| formula | symmetry | system | theory | remark | result |
|---|---|---|---|---|---|
| CuAuS4 | P2/c, #13 | - | r2SCAN | - | occupation n_3d per Cu atom 9.7; band center ε_3d − E_VBM of occupied Cu states -2.35 eV; occupation n_5d per Au atom 9.2; band center ε_5d − E_VBM of occupied Au states -5.03 eV; occupation n_3p per S atom 4.4; band center ε_3p − E_VBM of occupied S states -4.36 eV |
| Ba3(PSe4)(PO4) | P-1, #2 | - | r2SCAN with spin–orbit coupling | - | thermopower of the undoped material at 900 K assuming DOS-proportional scattering -309 uV/K |
| ScCo4Sn2Ge4(0 0 1) surface | I-42m, #121 | thickness t = 12.4 Å | LDA | - | density of states N(E) averaged over approximately E_F ± 0.2 eV 0.594 states/eV per atom |
| Ba5Sb4(0 0 1) surface | Cmce, #64 | terminated by 2 Ba, with Sb beneath, from the bulk band edges | r2SCAN+rVV10 | - | VBM depth below vacuum 2.3 eV |
| B19 WIr | Pmma, #51 | +2.4% strain applied along the [001] axis | r2SCAN | - | density of states N(E) averaged over approximately E_F ± 0.2 eV 0.650 states/eV per atom; elastic strain energy 12.93 meV atom⁻¹; uniaxial stress (tension positive) 11.30 GPa |
| Ba2Ca2Mg15 | R-3m, #166 | - | r2SCAN | - | hyperbolic spectral bandwidth Δ(ħω) 0.00 eV; mean ε2 over 800–2500 nm (interband only, no Drude term) 52 |
| TaMnGa6 | P4/mmm, #123 | - | r2SCAN | - | magnetic moment 0.0 Bohr magnetons per atom |
| sodium strontium orthoborate (NaSrBO3) | P2_1/c, #14 | - | r2SCAN | - | averaged Na self-IFC 78 N/m; averaged Sr self-IFC 106 N/m; averaged B self-IFC 631 N/m; averaged O self-IFC 291 N/m |
| Ba0.5Ca0.5F2 | Pnma, #62 | chemically disordered alloy | r2SCAN | The cell didn't keep the structure that is given, since its atoms lie 0.36 Å (rms) from their sites, so its values are those of a distorted form | mean atomic volume 15 Å³/atom |
| ordered In0.5Al0.5O | R-3m, #166 | T/K = 300 | r2SCAN | These force constants put the top of the spectrum at 704 cm⁻¹, where frozen waves give 798, so the fit is doubtful | Λ_median of heat-carrying phonons 50 nm; median phonon group velocity (heat-carrying modes) 4.2 km/s; median relaxation time of heat-carrying phonons 12 ps |
| Zr2N2Se | P6_3/mmc, #194 | - | r2SCAN | - | mean atomic volume 15 Å³/atom |
| Mg4La4Bi3SbO2 | Amm2, #38 | - | MACE-MPA-0 (machine-learned potential) | - | transverse elastic wave velocity in the polycrystal 1.930 km/s; θ_D from elastic constants 220.5 K |
| V4N3 | I4/mmm | - | r2SCAN | - | V 3d contribution to N(E_F) in states per eV per V atom 0.86; N 2p contribution to N(E_F) in states per eV per N atom 0.095 |
| ordered PbBr0.5Cl1.5 | P3m1, #156 | - | r2SCAN+rVV10 shifted to the HSE06 gap | - | long-wavelength refractive index 2.07; ion-clamped dielectric constant 4.30; refractive index at a wavelength of 589 nm 2.15; long-wavelength birefringence 0.114; double refraction for 589 nm light 0.126; ν_d 19 |
| HfNb2Te2 | I4/mmm, #139 | - | r2SCAN+rVV10 | - | ε′(633 nm) 10; Im(ε) at 633 nm 14 |
| MgZn2-type ErOs2 | - | - | r2SCAN | - | plasma energy ħω_p 4.03 eV; root-mean-square Fermi velocity 3.22 ×10⁵ m/s; product of electrical resistivity ρ and carrier mean free path λ 10.4 ×10⁻¹⁶ Ω m²; minimum plasma frequency 3.53 eV; maximum plasma frequency 4.87 eV; resistivity–mean free path product along the best axis 7.18 ×10⁻¹⁶ Ω m² |
| BaSrCaH4F2 | I4mm, #107 | - | r2SCAN | - | formation energy -1.8 eV per atom |
| K3PmEr2Te6 | C2/m, #12 | - | r2SCAN+rVV10 | - | density-of-states mass of conduction electrons 1.4 mₑ; 300 K effective density of conduction-band states N_C 4e+19 cm^-3; energy separation between the two lowest conduction bands 0.22 eV; valence-band hole effective mass 0.52 mₑ; m*_DOS,h 0.98 mₑ; VB effective density of states at room temperature 2.5e+19 cm^-3 |
| cesium bromate (CsBrO3) | R3m, #160 | - | r2SCAN | - | density-of-states mass of conduction electrons 1.7 mₑ; 300 K effective density of conduction-band states N_C 5.8e+19 cm^-3; energy separation between the two lowest conduction bands 0.00 eV; valence-band hole effective mass 2.9 mₑ; m*_DOS,h 2.9 mₑ; VB effective density of states at room temperature 1.2e+20 cm^-3 |
| PtAu2Zn6 | Fmmm, #69 | - | r2SCAN | - | N(E_F) 0.24 per eV per atom |
| Hf3N4 | C2/m | holes | HSE06 with spin–orbit coupling | - | maximum S²σ/τ at room temperature 16 ×10¹⁰ W/(m K² s); maximum S²σ/τ at 600 K 40 ×10¹⁰ W/(m K² s); maximum S²σ/τ at 900 K 69 ×10¹⁰ W/(m K² s) |
| ordered Hf0.25Ti0.75O2 | P-1, #2 | - | r2SCAN | - | stiffness coefficient c11 336 GPa; stiffness coefficient c12 55.1 GPa; stiffness coefficient c13 148 GPa; stiffness coefficient c22 231 GPa; stiffness coefficient c23 146 GPa; stiffness coefficient c33 374 GPa |
| Ag2PdO2 | Immm, #71 | - | HSE06 with spin–orbit coupling | - | thermopower of the undoped material at 600 K assuming DOS-proportional scattering -814 uV/K; thermopower of the undoped material at 900 K assuming DOS-proportional scattering -574 uV/K |
| MoPt6Ga | P4/mmm, #123 | - | r2SCAN | - | Mo-site μ_spin magnitude (incl. SOC) 0.91 Bohr magnetons; spin contribution to the total magnetic moment with SOC 1.18 μB per formula unit |